Computed values

At the DFT (r2SCAN) level, SrAgIn2 in No. 166 shows an E_hull of 90 meV/atom, an atomization energy per atom of 2.74 eV/atom, a DOS at the Fermi level of 0.39 per eV per atom, a bare electronic specific heat coefficient γ of 3.68 mJ/(mol K²) and a ρ_calc of 6.17 g/cc.

At the DFT (r2SCAN) level, Li2ZnGe in No. 194 shows an E_hull of 0.0 meV/atom, an atomization energy per atom of 2.51 eV/atom, a DOS at the Fermi level of 0.08 per eV per atom, a bare electronic specific heat coefficient γ of 0.72 mJ/(mol K²) and a ρ_calc of 3.90 g/cc. In experiments on Li2ZnGe (low-temperature β, Li2ZnSi type, P-3m1), the density is 3.77 g/cm³ (X-ray density, X-ray diffraction).

At the DFT (r2SCAN) level, V2Ru5Ir in No. 38 shows an E_hull of 45 meV/atom, an atomization energy per atom of 6.20 eV/atom, a DOS at the Fermi level of 1.04 per eV per atom, a bare electronic specific heat coefficient γ of 19.52 mJ/(mol K²), a ρ_calc of 12.28 g/cc and a ΔH_f (incl. SOC) of -0.212 eV/atom.

At the DFT (r2SCAN) level, Ti6AlBi in Amm2 shows an E_hull of 33 meV/atom, an atomization energy per atom of 4.46 eV/atom, a DOS at the Fermi level of 0.72 per eV per atom, a bare electronic specific heat coefficient γ of 13.60 mJ/(mol K²), a ρ_calc of 6.11 g/cc and a ΔH_f (incl. SOC) of -0.193 eV/atom.

At the DFT (r2SCAN) level, Pd6AlBi in No. 123 shows an E_hull of 4 meV/atom, an atomization energy per atom of 4.25 eV/atom, a DOS at the Fermi level of 0.23 per eV per atom, a bare electronic specific heat coefficient γ of 4.24 mJ/(mol K²), a ρ_calc of 11.47 g/cc and a ΔH_f (incl. SOC) of -0.413 eV/atom.

According to DFT (r2SCAN), Ca2CuP in No. 38 has an E_hull of 114 meV/atom, an atomization energy per atom of 3.63 eV/atom, a DOS at the Fermi level of 0.33 per eV per atom, a bare electronic specific heat coefficient γ of 3.12 mJ/(mol K²) and a ρ_calc of 3.25 g/cc.

According to DFT (r2SCAN), Mg3PdZn2 in No. 65 has an E_hull of 54 meV/atom, an atomization energy per atom of 2.35 eV/atom, a DOS at the Fermi level of 0.28 per eV per atom, a bare electronic specific heat coefficient γ of 3.96 mJ/(mol K²) and a ρ_calc of 5.15 g/cc.

At the DFT (r2SCAN) level, SrMg2Pt3 in No. 191 shows an E_hull of 77 meV/atom, an atomization energy per atom of 4.54 eV/atom, a DOS at the Fermi level of 0.41 per eV per atom, a bare electronic specific heat coefficient γ of 5.76 mJ/(mol K²), a ρ_calc of 10.29 g/cc and a ΔH_f (incl. SOC) of -0.801 eV/atom.

According to DFT (r2SCAN), ScZrNiRu in No. 47 has an E_hull of 53 meV/atom, an atomization energy per atom of 5.71 eV/atom, a DOS at the Fermi level of 0.65 per eV per atom, a bare electronic specific heat coefficient γ of 6.12 mJ/(mol K²) and a ρ_calc of 7.47 g/cc.

At the DFT (r2SCAN) level, PdGeSe in No. 29 shows an E_hull of 5 meV/atom, an atomization energy per atom of 3.94 eV/atom, a DOS at the Fermi level of 0.019 per eV per atom, a bare electronic specific heat coefficient γ of 0.15 mJ/(mol K²) and a ρ_calc of 7.62 g/cc.

At the DFT (r2SCAN) level, Sc5Fe2Au in No. 140 shows an E_hull of 89 meV/atom, an atomization energy per atom of 4.35 eV/atom, a DOS at the Fermi level of 0.69 per eV per atom, a bare electronic specific heat coefficient γ of 12.96 mJ/(mol K²), a ρ_calc of 5.58 g/cc and a ΔH_f (incl. SOC) of -0.257 eV/atom.

At the DFT (r2SCAN) level, Hf2TiIn3 in No. 65 shows an E_hull of 0.0 meV/atom, an atomization energy per atom of 4.36 eV/atom, a DOS at the Fermi level of 0.51 per eV per atom, a bare electronic specific heat coefficient γ of 7.26 mJ/(mol K²), a ρ_calc of 10.03 g/cc and a ΔH_f (incl. SOC) of -0.266 eV/atom.